DFT results

We ran r2SCAN on LiOH·H2O in No. 38 and found that its cell volume V (Z = 2) is 92.76 Å³ and its volume per atom is 7.730 Å³.
We ran r2SCAN on ordered Ba0.8Sr0.2In in No. 123 and found that its cell volume V (10 atoms) is 381.8 Å³.
We ran LDA+U on AsO8ScVY in No. 119 and found that its cell volume V (24 atoms) is 290.6 Å³ and its volume per atom is 12.11 Å³.
When Cu2ScY in No. 123 is calculated with PBEsol, the cell volume V (4 atoms) is 72.87 Å³.
When cubic spinel Zn2GeO4 in Fd-3m is calculated with vdW-DF3-opt2, the cell volume V (Z = 8) is 589.4 Å³ and the volume per atom is 10.52 Å³.
We ran PET-MAD-S 1.6 (machine-learned potential) on N3NbTaTi in No. 5 and found that its cell volume V is 123.5 Å³ and its number of atoms in the cell is 12.
We ran r2SCAN on BaO5Si2 in No. 62 and found that its cell volume V (32 atoms) is 506.2 Å³.
When LaCoSi in P4/nmm is calculated with r2SCAN, the cell volume V is 120.9 Å³ and the number of atoms in the cell is 6.
When N2SSr2 in No. 15 is calculated with r2SCAN, the cell volume V is 412.2 Å³ and the number of formula units Z is 4.
We ran r²SCAN+rVV10 on AgCoF6 in No. 2 and found that its cell volume V is 100.2 Å³ and its number of atoms in the cell is 8.
We ran r²SCAN+rVV10 on GeLa2Se2Sr in No. 107 and found that its cell volume V (Z = 2) is 356.9 Å³ and its volume per atom is 29.74 Å³.
We ran MACE-MPA-0 (machine-learned potential) on Ga2Sc in No. 63 (remark: doubtful: it relaxed to a cell whose proportions differ from the given one's by over 8%) and found that its cell volume V is 221.0 Å³ and its number of atoms in the cell is 12.